DFT results

Ac2O3 (0001) [P-3m1]/HfO2 (111) [Fm-3m] was studied in r2SCAN+rVV10, where its separation work equals 1.23 J/m^2, its minimum atom–atom distance between film and substrate equals 1.96 Å and its potential step due to the interface dipole equals -0.65 eV.

Within r2SCAN+rVV10, Ge3N4 (10-10) [P31c]/GdScO3 (001) [Pnma] is found to have a separation work of 2.48 J/m^2, a minimum atom–atom distance between film and substrate of 1.74 Å and a potential step due to the interface dipole of 1.12 eV.

LaOCl (001) [P4/nmm]/Ba3TiS5 (001) [I4/mcm] was studied in r2SCAN+rVV10, where its separation work equals 0.682 J/m^2, its minimum atom–atom distance between film and substrate equals 2.83 Å and its potential step due to the interface dipole equals -0.184 eV.

Within r2SCAN+rVV10, Cu (111)/WSi2 (110) is found to have an ideal work of separation (W_sep) of 3.33 J/m^2, an adhesion energy Wad (capped at twice the metal's surface energy) of 3.33 J/m^2, a Young contact angle θY of 37 ° and a film–substrate separation of 2.11 Å.